Computed values

| Formula | Symmetry | Method | Result |
|---|---|---|---|
| Sc3Ir3Rh3AlGa2 | No. 44 | DFT-HSE06 | cell volume 355.3 Å³; number of formula units Z 2 |
| CsZnAsO4 | No. 14 | DFT-r2SCAN | volume of the conventional unit cell (28 atoms) 501.8 Å³ |
| Rb2InBiI6 | No. 225 | PET-OMat-S (machine-learned potential) | unit cell volume 2063 Å³; number of atoms in the cell 40 |
| Pd3P2S8 | P-3m1 | DFT-PBE | volume of the conventional unit cell 347.0 Å³; number of atoms in the cell 13 |
| MgPtGa | No. 187 | DFT-r2SCAN | unit cell volume (3 atoms) 48.85 Å³; volume per atom 16.28 Å³ |
| silica | No. 141 | CHGNet 0.3.0 (machine-learned potential) | unit-cell volume (Z = 4) 104.2 Å³; volume per atom 8.680 Å³ |
| AcInTe2 | No. 141 | rev-vdW-DF2 | unit cell volume 610.6 Å³; number of atoms in the cell 16 |
| Ti2VMoC4 | No. 139 | DFT-r2SCAN | unit-cell volume (Z = 2) 157.3 Å³; volume per atom 9.830 Å³ |
| IrSbTe | No. 29 | PET-OMAD-S+D3(BJ) (machine-learned potential) | cell volume V (12 atoms) 255.3 Å³ |
| orthorhombic arsenic pentoxide | - | BLYP | conventional cell volume (28 atoms) 372.1 Å³ |
| B2 RuGa | No. 221 | DFT-r2SCAN | volume of the conventional unit cell 27.05 Å³; number of atoms in the cell 2 |
| Ag4Cd2SnPbTe8 | No. 38 | SevenNet-l3i5 (machine-learned potential) | unit cell volume (32 atoms) 1141 Å³ |